compound; symmetry; case; functional; remark; result; experiment
tetragonal barium dioxide; -; +1.2% shear, axes [001] and [110]; r²SCAN; -; "wavenumber of the lowest-lying optical phonon at the Brillouin zone centre (negative if imaginary) 168.7 cm-1; mean high-frequency relative permittivity 3.357; directionally averaged long-wavelength refractive index 1.832"; unstrained BaO2 (I4/mmm): refractive index 1.85 (at 589 nm, greatest principal value)
Ti6N6TeS2; P-31m; -; HSEsol; -; computed band gap 0.00 eV; -
PdLaSbO6; P312; at a temperature of 600 K; r²SCAN; -; "median mean free path of heat-carrying phonons 14 nm; median v_g of heat-carrying phonons 2.6 km s⁻¹; median relaxation time τ of the heat carriers 5.7 ps"; -
BaTiO3 (barium metatitanate); P21/m; p-type conduction; r2SCAN + spin-orbit coupling; -; "Seebeck coefficient S at T = 900 K and doping concentration 1e+18 cm⁻³ 813 uV/K; Seebeck coefficient S at T = 900 K and doping concentration 1e+19 cm⁻³ 615 uV/K; Seebeck coefficient S at T = 900 K and doping concentration 1e+20 cm⁻³ 417 uV/K; Seebeck coefficient S at T = 900 K and doping concentration 1e+21 cm⁻³ 225 uV/K"; -
CaLa2Te4 (calcium lanthanum telluride); I-42d; -; r2SCAN+rVV10; -; "La 5d orbital occupancy per atom 1.9; La 4f orbital occupancy per atom 0.2; occupied La 4f band centre relative to the VBM -1.19 eV; Te 5s orbital occupancy per atom 1.7; occupied Te 5s band centre relative to the VBM -10.35 eV; Te 5p orbital occupancy per atom 4.7"; -
Nb-Mo-Cu-Al compound NbMoCu2Al4; P-4m2; -; HSE12s; -; atomic volume 14.7 Å^3/atom; -
Mg6SeS5; C2/m; -; r²SCAN; -; "κ_ph,a (300 K, r2SCAN BTE) 6.44 W/(m K); phonon thermal conductivity along b at room temperature from r²SCAN Boltzmann transport calculations 6.08 W/(m K); lattice thermal conductivity κ_L in the c direction at room temperature from the phonon BTE with the r2SCAN functional 6.49 W/(m K); phonon mean-free-path at a normalised accumulated thermal conductivity of 0.5 at room temperature (Peierls–Boltzmann equation, r²SCAN) 41.4 nm; Tr(κ_L)/3 of the isotopically pure material at room temperature (BTE, r2SCAN functional) 6.39 W/(m K); four-phonon scattering fraction for heat-carrying modes at room temperature from the Boltzmann transport equation with r2SCAN 10.5 %"; -
SrPdP (strontium palladium phosphide); P63/mmc; (0001)-oriented surface, top layer half a layer of Sr, then PdP; r²SCAN; -; Δz of surface Sr (positive away from the slab center) -0.37 Å; -
Sc-Rh-Ga compound Sc2RhGa; Fm-3m; -; r²SCAN; -; "reflectivity (450 nm) 41 %; reflectivity (550 nm) 26 %; reflectivity (633 nm) 34 %; reflectivity (650 nm) 37 %"; -
SmInSnBr6 (samarium indium tin bromide); P312; -; r2SCAN+rVV10; -; "electron effective mass in the ab plane 2.5 m0; m_e* along c 1.5 m0"; -
Na2ZnPtO4 (sodium zinc platinum oxide); P2/m; -; G₀W₀@r2SCAN, with spin-orbit coupling where it matters, averaged at 300 K, over all directions; -; ⟨m_e*⟩ (G₀W₀) 0.623 m0; -
In2O3 (diindium trioxide); C2/m; -1.5% uniaxial strain parallel to [100]; HSE; -; wavenumber of the lowest-lying optical phonon at the Brillouin zone centre (negative if imaginary) 57.11 cm-1; -
PaSnI6; C2/m; -; r2SCAN+rVV10; -; electron effective mass m* 4.10 m0; -
C26H16N8O4; P-1; -; r2SCAN+rVV10 shifted to the HSE06 gap; -; "computed blueshift of the absorption onset from the bandgap 0.14 eV; energy at which direct absorption first reaches 10 per micrometre 2.32 eV; α at 589 nm (direct transitions only) 0.00 per μm; ideal solar cell efficiency for a 0.5 μm thick absorber with direct absorption only 15.4 %"; -
luzonite-type In0.25Ga0.75P; -; V(P), at the chemical potential limit most favorable to the defect; r2SCAN with HSE06 band edges; -; formation energy ΔE_f with the Fermi level at the center of the bandgap 2.58 eV; -
PbDyCuSe3 (lead dysprosium copper selenide); Pnma; -; r²SCAN; 4f levels left out; "energy above the convex hull 0.0 meV/atom; theoretical density 7.64 g/cm3; SOC-corrected formation energy -1.155 eV atom⁻¹"; PbDyCuSe3 (orthorhombic): density 7.734 g/cm³ (calculated from X-ray cell)